crystal & symmetry & theory & result \\
\hline
rock-salt ZrN & Fm-3m & PBEsol & volume of the unit cell (Z = 4) 94.32 Å³ \\
Pb2HfTiO6 & P4/mmm & PBE & volume of the unit cell 134.9 Å³; number of formula units Z 1 \\
matlockite-type BaFI & - & PW91 & volume of the unit cell (6 atoms) 180.5 Å³ \\
NaCdP & Pnma, #62 & r2SCAN & volume of the unit cell 250.7 Å³; number of formula units Z 4 \\
GdZrAu₂Ga₂ & P6̄m2, #187 & r2SCAN & volume of the unit cell (6 atoms) 118.9 Å³ \\
CsCoBr₃ & P6₃/mmc, #194 & PBEsol & volume of the unit cell (10 atoms) 292.2 Å³ \\
marshite (copper(I) iodide) & - & GFN1-xTB (tight binding) & volume of the unit cell 237.5 Å³; number of atoms in the cell 8 \\
Li₂PbO₂ & Imm2, #44 & r2SCAN & volume of the unit cell (10 atoms) 120.9 Å³ \\
barium disulfide & C2/c, #15 & r2SCAN & volume of the unit cell (12 atoms) 357.5 Å³ \\
Zn₄SnSe₅ & I4/mmm, #139 & HSE06 & volume of the unit cell 412.9 Å³; number of formula units Z 2 \\
rock-salt LuBi & Fm-3m & MACE-MPA-0 (machine-learned potential) & volume of the unit cell 239.2 Å³; number of atoms in the cell 8 \\
Pt₃Pb₂TeS & R3m, #160 & PET-MAD-S 1.6 (machine-learned potential) & volume of the unit cell (hexagonal axes, 21 atoms) 501.2 Å³ \\
L11 PtAg & R3̄m, #166 & SevenNet-0 (machine-learned potential) & volume of the unit cell (hexagonal axes, 6 atoms) 99.22 Å³ \\
Sn & Pm-3n & rSCAN & volume of the unit cell 223.6 Å³; number of atoms in the cell 8 \\
Ti₃GaO & Cmcm, #63 & r2SCAN & volume of the unit cell (20 atoms) 268.4 Å³ \\
ThCuP₂ & P4/nmm, #129 & r2SCAN & volume of the unit cell 147.2 Å³; number of atoms in the cell 8; volume per atom 18.40 Å³ \\